Computed values

With PET-MAD, harmonic, on a structure that the potential relaxed and DFT didn't, we obtain for AlAsNiSe (space group P-3m1, No. 164) an upper-to-lower edge frequency ratio of the lowest phonon band gap (machine-learning potential, 1 if no gap) of 1.13, a zero-point energy from a machine-learned potential of 36.6 meV/atom and a vibrational contribution to the entropy at T = 298 K (ML potential) of 126.8 J/(mol K).
Calculations on rubidium iron gallium oxide (Rb3Fe2GaO6) (space group P2_1, No. 4) with a learned potential, harmonic, on a structure that the potential relaxed and DFT didn't yield an upper-to-lower edge frequency ratio of the lowest phonon band gap (machine-learning potential, 1 if no gap) of 1.37, a zero-point energy from a machine-learned potential of 53.3 meV/atom and a vibrational contribution to the entropy at T = 298 K (ML potential) of 338 J/(mol K).
Calculations on GaHfO6Sb (space group P321, No. 150) with PET-MAD, harmonic, on a structure that the potential relaxed and DFT didn't yield an upper-to-lower edge frequency ratio of the lowest phonon band gap (machine-learning potential, 1 if no gap) of 1, a zero-point energy from a machine-learned potential of 71.5 meV/atom and a vibrational contribution to the entropy at T = 298 K (ML potential) of 155.7 J/(mol K).
Calculations on thallium aluminum selenide (TlAlSe2) (space group I4/mcm, No. 140) with a learned potential, harmonic, on a structure that the potential relaxed and DFT didn't yield an upper-to-lower edge frequency ratio of the lowest phonon band gap (machine-learning potential, 1 if no gap) of 1.39, a zero-point energy from a machine-learned potential of 29.1 meV/atom and a vibrational contribution to the entropy at T = 298 K (ML potential) of 166.4 J/(mol K).
Calculations on RaAg2Au4 intermetallic (space group Pnnm, No. 58) with PET-MAD, harmonic, on a structure that the potential relaxed and DFT didn't yield an upper-to-lower edge frequency ratio of the lowest phonon band gap (machine-learning potential, 1 if no gap) of 1, a zero-point energy from a machine-learned potential of 14.4 meV/atom and a vibrational contribution to the entropy at T = 298 K (ML potential) of 371.0 J/(mol K).
Calculations on DyCo3Si2 (space group Imma) with a learned potential, harmonic, on a structure that the potential relaxed and DFT didn't yield an upper-to-lower edge frequency ratio of the lowest phonon band gap (machine-learning potential, 1 if no gap) of 1.04, a zero-point energy from a machine-learned potential of 45.6 meV/atom and a vibrational contribution to the entropy at T = 298 K (ML potential) of 154.2 J/(mol K).
With PET-MAD, harmonic, on a structure that the potential relaxed and DFT didn't, we obtain for FIn2Li3Se4 (space group Cm, No. 8) an upper-to-lower edge frequency ratio of the lowest phonon band gap (machine-learning potential, 1 if no gap) of 1, a zero-point energy from a machine-learned potential of 38.3 meV/atom and a vibrational contribution to the entropy at T = 298 K (ML potential) of 323 J/(mol K).
Calculations on yttrium nickel oxide (Y2Ni2O5) (space group P2_1/m, No. 11) with PET-OMat, harmonic, on a structure that the potential relaxed and DFT didn't yield an upper-to-lower edge frequency ratio of the lowest phonon band gap (machine-learning potential, 1 if no gap) of 1, a zero-point energy from a machine-learned potential of 57.1 meV/atom and a vibrational contribution to the entropy at T = 298 K (ML potential) of 189.0 J/(mol K).
With a learned potential, harmonic, on a structure that the potential relaxed and DFT didn't, we obtain for scandium gallium oxide (Sc3Ga4O10) (space group R-3m, No. 166) an upper-to-lower edge frequency ratio of the lowest phonon band gap (machine-learning potential, 1 if no gap) of 1, a zero-point energy from a machine-learned potential of 66.5 meV/atom and a vibrational contribution to the entropy at T = 298 K (ML potential) of 308 J/(mol K).
Calculations on Ge3SiTe5 (space group P-3) with PET-MAD, harmonic, on a structure that the potential relaxed and DFT didn't yield an upper-to-lower edge frequency ratio of the lowest phonon band gap (machine-learning potential, 1 if no gap) of 1.06, a zero-point energy from a machine-learned potential of 23.8 meV/atom and a vibrational contribution to the entropy at T = 298 K (ML potential) of 382.5 J/(mol K).
Calculations on silver tin arsenide (Ag3Sn6As) (space group P2_1/m, No. 11) with PET-MAD, harmonic, on a structure that the potential relaxed and DFT didn't yield an upper-to-lower edge frequency ratio of the lowest phonon band gap (machine-learning potential, 1 if no gap) of 1.04, a zero-point energy from a machine-learned potential of 21.3 meV/atom and a vibrational contribution to the entropy at T = 298 K (ML potential) of 442 J/(mol K).
Calculations on RhBi intermetallic (space group P2_13, No. 198) with PET-OMat, harmonic, on a structure that the potential relaxed and DFT didn't yield an upper-to-lower edge frequency ratio of the lowest phonon band gap (machine-learning potential, 1 if no gap) of 1, a zero-point energy from a machine-learned potential of 16.6 meV/atom and a vibrational contribution to the entropy at T = 298 K (ML potential) of 96.0 J/(mol K).
With PET-MAD, harmonic, on a structure that the potential relaxed and DFT didn't, we obtain for Ag2HfGeO5 (space group Pnma) an upper-to-lower edge frequency ratio of the lowest phonon band gap (machine-learning potential, 1 if no gap) of 1, a zero-point energy from a machine-learned potential of 63.4 meV/atom and a vibrational contribution to the entropy at T = 298 K (ML potential) of 201.6 J/(mol K).
Calculations on barium yttrium oxide (BaY2O4) (space group Pnma, No. 62) with a learned potential, harmonic, on a structure that the potential relaxed and DFT didn't yield an upper-to-lower edge frequency ratio of the lowest phonon band gap (machine-learning potential, 1 if no gap) of 1.05, a zero-point energy from a machine-learned potential of 52.8 meV/atom and a vibrational contribution to the entropy at T = 298 K (ML potential) of 160.3 J/(mol K).
With a learned potential, harmonic, on a structure that the potential relaxed and DFT didn't, we obtain for iron vanadate (FeVO4) (space group C2/m, No. 12) an upper-to-lower edge frequency ratio of the lowest phonon band gap (machine-learning potential, 1 if no gap) of 1.03, a zero-point energy from a machine-learned potential of 73.1 meV/atom and a vibrational contribution to the entropy at T = 298 K (ML potential) of 106.2 J/(mol K).
With a learned potential, harmonic, on a structure that the potential relaxed and DFT didn't, we obtain for rubidium gadolinium titanium oxide (RbGdTi2O6) (space group Cmc2_1, No. 36) an upper-to-lower edge frequency ratio of the lowest phonon band gap (machine-learning potential, 1 if no gap) of 1, a zero-point energy from a machine-learned potential of 63.4 meV/atom and a vibrational contribution to the entropy at T = 298 K (ML potential) of 200 J/(mol K).